Simulation summary

Within r2SCAN+U, LiNiF4 (P21/c, monoclinic) is found to have a mean local plus induced spin moment per Ni atom of 1 Bohr magnetons.

LiMnBO3 (P-6) was studied in r2SCAN+U, where its mean local plus induced spin moment per Mn atom equals 5 Bohr magnetons.